BEEF-vdW run on CdSc2CSn (P4/mmm, No. 123) finished: volume of the unit cell = 95.78 Å³, number of formula units Z = 1
r2SCAN run on CoGa2S4 (I-4, No. 82) finished: cell volume = 289.4 Å³, number of formula units Z = 2
LDA run on Be (P63/mmc, No. 194) finished: unit-cell volume (2 atoms) = 15.10 Å³, volume per atom = 7.550 Å³
PET-OMat-S+D3(BJ) (machine-learned potential) run on ScGaS3 (P21/m) finished: volume of the conventional unit cell (Z = 2) = 220.7 Å³
r2SCAN run on VW6BC2 (Cmc21, No. 36) finished: cell volume (40 atoms) = 489.2 Å³
HSE06 run on KCP (Cc, No. 9) finished: volume of the unit cell = 383.4 Å³, number of formula units Z = 4
PBEsol run on Ca4GdO(BO3)3 (Cm, No. 8) finished: unit cell volume = 444.2 Å³, number of formula units Z = 2, volume per atom = 12.34 Å³
HSE06 run on La2Se2S (Pnma, No. 62) finished: unit cell volume (20 atoms) = 540.8 Å³, volume per atom = 27.04 Å³
TPSSh run on Al2In2NP2As (Pm, No. 6) finished: cell volume V (8 atoms) = 164.9 Å³, volume per atom = 20.61 Å³
PET-OMAD-S (machine-learned potential) run on PbZrSe3 (P63/mmc, No. 194) finished: volume of the conventional unit cell = 259.7 Å³, number of atoms in the cell = 10
r2SCAN run on Ba3NiO4 (R-3c, No. 167) finished: cell volume (hexagonal axes, Z = 6) = 884.6 Å³
r2SCAN+rVV10 run on K2RhBr5 (Cmcm, No. 63) finished: cell volume = 1006 Å³, number of atoms in the cell = 32
LDA run on CoC2N2S2 (C2/m, No. 12) (remark: doubtful) finished: unit cell volume (Z = 2) = 191.6 Å³
N12 run on Pt3Ir2Co (Cmmm, No. 65) finished: cell volume (24 atoms) = 338.8 Å³
r2SCAN+rVV10 run on ordered TiS0.5Se1.5 (P-3m1, No. 164) finished: unit-cell volume = 256.6 Å³, number of atoms in the cell = 12, volume per atom = 21.39 Å³
PBEsol run on MnAlSn (Pnma, No. 62) finished: cell volume V = 182.0 Å³, number of atoms in the cell = 12
MACE-MPA-0 (machine-learned potential) run on Sc2NbVSi2 (P-4m2, No. 115) finished: unit cell volume = 105.0 Å³, number of formula units Z = 1
r2SCAN run on CoNi2 (P-3m1, No. 164) finished: conventional cell volume (Z = 1) = 31.74 Å³
PBEsol run on HfCuAl (P4/nmm, No. 129) finished: volume of the conventional unit cell = 97.91 Å³, number of formula units Z = 2
PET-MAD-S 1.6 (machine-learned potential) run on Si2C3 (R3m) finished: cell volume V (hexagonal axes) = 288.7 Å³, number of formula units Z = 6, volume per atom = 9.622 Å³
LDA run on cubic double perovskite Sr2ZnMoO6 finished: unit-cell volume (Z = 4) = 474.1 Å³, volume per atom = 11.85 Å³
EAM (force field) run on gamma-Ni finished: volume of the conventional unit cell = 43.61 Å³, number of atoms in the cell = 4
PBEsol run on cubic perovskite BaRuO3 finished: volume of the unit cell (Z = 1) = 62.62 Å³
PBE run on ordered NiGe0.5Si0.5 (Pmn21, No. 31) finished: cell volume = 103.8 Å³, number of atoms in the cell = 8
r2SCAN run on InTe (R3m, No. 160) finished: unit-cell volume (hexagonal axes) = 450.2 Å³, number of atoms in the cell = 12
PBE run on NiAs-type BiPt (P63/mmc, No. 194) finished: conventional cell volume (4 atoms) = 94.34 Å³
MACE-MPA-0 (machine-learned potential) run on CdHfO3 (C2/m, No. 12) finished: unit-cell volume (Z = 4) = 291.7 Å³
r2SCAN+rVV10 run on CaMnSe2 (P3m1) finished: unit cell volume = 103.1 Å³, number of atoms in the cell = 4
r2SCAN run on HfTa3Si2 (Fmm2) finished: conventional cell volume (24 atoms) = 396.6 Å³, volume per atom = 16.52 Å³
PET-OMAD-S+D3(BJ) (machine-learned potential) run on Zr3Si3N8 (P-6) finished: unit cell volume = 182.3 Å³, number of formula units Z = 1
r2SCAN run on BaMg(CO3)2 (R-3, No. 148) finished: volume of the conventional unit cell (hexagonal axes, Z = 3) = 365.4 Å³
PBEsol run on SnCdS2 (P3m1, No. 156) finished: unit cell volume = 99.50 Å³, number of atoms in the cell = 4